Compound & Space group & System & Method & Deepest defect level measured from the nearest band edge [eV] & Donor energy level below the bottom of the conduction band [eV] & Acceptor level above the VBM [eV] & Formation energy of H_i⁺ at the VBM [eV] \\
\hline
Ag$_{2}$CdGeTe$_{3}$Se & Cm, no. 8 & hydrogen in an interstitial position & r2SCAN+rVV10, against HSE06's band edges & 0.06 & 0.06 & 0.57 & 1.17 \\